Computed values

r2SCAN+rVV10 run on InS (R3m, no. 160) finished: constant-volume heat capacity at 50 K = 20.4 J/(mol K), constant-volume heat capacity at 100 K = 34.4 J/(mol K), constant-volume heat capacity at 200 K = 44.6 J/(mol K), constant-volume heat capacity at 298 K = 47.4 J/(mol K), constant-volume heat capacity at 600 K = 49.2 J/(mol K), constant-volume heat capacity at 1000 K = 49.6 J/(mol K) [observed: InS (Pnnm): heat capacity 48.1 J/(mol K) (298 K)]